Calculated properties

[r2SCAN+rVV10] rhombohedral Sn₃Sr₁₄As₁₂ (No. 146): band centre from the valence band top (filled shells, As 4p) = -1.44 eV
[DFT (r2SCAN)] Zr8Ni3Ge (P422): energy of formation = -0.4 eV per atom
[r2SCAN+rVV10] Y4CICl4 (C2/m): volume = 25 Å³ per atom
[DFT (r2SCAN)] cubic NbLuBa₂O₆ (No. 225) (remark: has imaginary modes): electronic permittivity = 4.54, ionic permittivity = 41.2, refractive index = 2.13, birefringence = 0.000, reflectance below the gap = 0.130, electronic polarisability = 19.1 Å³ per formula unit